First-principles data

With HSE06, we obtain for Ti3Te2Se (space group R32) a cell volume (hexagonal axes) of 348.6 Å³ and a number of formula units Z of 3. Calculations on AlTe (space group #160) with PET-MAD-S 1.6+D3(BJ) (machine-learned potential) yield a cell volume (hexagonal axes) of 375.2 Å³ and a number of formula units Z of 6.